{"formula": "monoclinic RhAsS₄", "sg": "C2/m", "case": "mobile holes (h⁺)", "xc": "HSE06+SOC", "Seebeck coefficient at 600 K (doping 1e+18 per cm³) [μV/K]": 698, "Seebeck coefficient at 600 K (doping 1e+19 per cm³) [μV/K]": 500, "Seebeck coefficient at 600 K (doping 1e+20 per cm³) [μV/K]": 304, "Seebeck coefficient at 600 K (doping 1e+21 per cm³) [μV/K]": 131}
{"formula": "hexagonal ScCuSi", "sg": "P6̄2m", "case": "mobile holes (h⁺)", "xc": "HSE06+SOC", "Seebeck coefficient at 600 K (doping 1e+18 per cm³) [μV/K]": -16, "Seebeck coefficient at 600 K (doping 1e+19 per cm³) [μV/K]": -16, "Seebeck coefficient at 600 K (doping 1e+20 per cm³) [μV/K]": -16, "Seebeck coefficient at 600 K (doping 1e+21 per cm³) [μV/K]": -6}
{"formula": "rhombohedral RbSmS₂", "sg": "R3̄m", "case": "mobile holes (h⁺)", "xc": "DFT-HSE06", "Seebeck coefficient at 600 K (doping 1e+18 per cm³) [μV/K]": 662, "Seebeck coefficient at 600 K (doping 1e+19 per cm³) [μV/K]": 464, "Seebeck coefficient at 600 K (doping 1e+20 per cm³) [μV/K]": 271, "Seebeck coefficient at 600 K (doping 1e+21 per cm³) [μV/K]": 115}
{"formula": "N-phase sodium niobate", "case": "n-type carriers", "xc": "HSE06+SOC", "Seebeck coefficient at 600 K (doping 1e+18 per cm³) [μV/K]": -737, "Seebeck coefficient at 600 K (doping 1e+19 per cm³) [μV/K]": -539, "Seebeck coefficient at 600 K (doping 1e+20 per cm³) [μV/K]": -345, "Seebeck coefficient at 600 K (doping 1e+21 per cm³) [μV/K]": -174}
{"formula": "tetragonal MgAl₂SiN₄", "sg": "I4̄2m", "case": "mobile holes (h⁺)", "xc": "HSE06+SOC", "Seebeck coefficient at 600 K (doping 1e+18 per cm³) [μV/K]": 832, "Seebeck coefficient at 600 K (doping 1e+19 per cm³) [μV/K]": 633, "Seebeck coefficient at 600 K (doping 1e+20 per cm³) [μV/K]": 435, "Seebeck coefficient at 600 K (doping 1e+21 per cm³) [μV/K]": 238}
{"formula": "cubic Sr₆SnO₈", "sg": "Fm3̄m", "case": "n-type carriers", "xc": "r²SCAN+SOC", "Seebeck coefficient at 600 K (doping 1e+18 per cm³) [μV/K]": -466, "Seebeck coefficient at 600 K (doping 1e+19 per cm³) [μV/K]": -272, "Seebeck coefficient at 600 K (doping 1e+20 per cm³) [μV/K]": -106}
{"formula": "monoclinic LaV₃O₉", "sg": "P2₁/m", "case": "n-type carriers", "xc": "HSE06+SOC", "Seebeck coefficient at 600 K (doping 1e+18 per cm³) [μV/K]": -778, "Seebeck coefficient at 600 K (doping 1e+19 per cm³) [μV/K]": -580, "Seebeck coefficient at 600 K (doping 1e+20 per cm³) [μV/K]": -382, "Seebeck coefficient at 600 K (doping 1e+21 per cm³) [μV/K]": -185}
{"formula": "BaLaCuTeS2", "sg": "Cmcm", "case": "holes", "xc": "r²SCAN+SOC", "remark": "The undoped crystal's own electrons and holes change the coefficient by 10 μV/K or more up to 10¹⁸ per cm³ at 900 K, and the second set's often at heavier doping and lower temperature too. Those values hang on the gap, and on giving electrons and holes the same relaxation time. r2SCAN usually makes a gap too narrow. HSE06 gives these bands a gap of 1.60 eV", "Seebeck coefficient at 600 K (doping 1e+18 per cm³) [μV/K]": 617, "Seebeck coefficient at 600 K (doping 1e+19 per cm³) [μV/K]": 419, "Seebeck coefficient at 600 K (doping 1e+20 per cm³) [μV/K]": 224, "Seebeck coefficient at 600 K (doping 1e+21 per cm³) [μV/K]": 63}
{"formula": "Zr3SiO8", "sg": "I-42m", "case": "electrons", "xc": "r²SCAN+SOC", "Seebeck coefficient at 600 K (doping 1e+18 per cm³) [μV/K]": -795, "Seebeck coefficient at 600 K (doping 1e+19 per cm³) [μV/K]": -597, "Seebeck coefficient at 600 K (doping 1e+20 per cm³) [μV/K]": -400, "Seebeck coefficient at 600 K (doping 1e+21 per cm³) [μV/K]": -211}
{"formula": "orthorhombic yttrium molybdate", "sg": "Pba2", "case": "mobile holes (h⁺)", "xc": "r²SCAN+SOC", "remark": "The holes are so heavy that they may hop rather than move in bands, which the calculation assumes", "Seebeck coefficient at 600 K (doping 1e+18 per cm³) [μV/K]": 868, "Seebeck coefficient at 600 K (doping 1e+19 per cm³) [μV/K]": 670, "Seebeck coefficient at 600 K (doping 1e+20 per cm³) [μV/K]": 471, "Seebeck coefficient at 600 K (doping 1e+21 per cm³) [μV/K]": 272}
{"formula": "Zn2TaN3", "sg": "Cmc21", "case": "holes", "xc": "HSE06+SOC", "Seebeck coefficient at 600 K (doping 1e+18 per cm³) [μV/K]": 706, "Seebeck coefficient at 600 K (doping 1e+19 per cm³) [μV/K]": 508, "Seebeck coefficient at 600 K (doping 1e+20 per cm³) [μV/K]": 312, "Seebeck coefficient at 600 K (doping 1e+21 per cm³) [μV/K]": 132}
{"formula": "tetragonal terbium oxytelluride", "sg": "I4/mmm", "case": "mobile holes (h⁺)", "xc": "r²SCAN+SOC", "Seebeck coefficient at 600 K (doping 1e+18 per cm³) [μV/K]": 702, "Seebeck coefficient at 600 K (doping 1e+19 per cm³) [μV/K]": 504, "Seebeck coefficient at 600 K (doping 1e+20 per cm³) [μV/K]": 307, "Seebeck coefficient at 600 K (doping 1e+21 per cm³) [μV/K]": 122}